Simulation summary

Within r2SCAN+rVV10, 2H-tungsten(IV) sulfide is found to have a rms displacement at 298 K (W, c) of 0.074 Å, a rms displacement at 298 K (W, perpendicular to c) of 0.054 Å, a rms displacement at 298 K (S, c) of 0.078 Å and a rms displacement at 298 K (S, perpendicular to c) of 0.068 Å.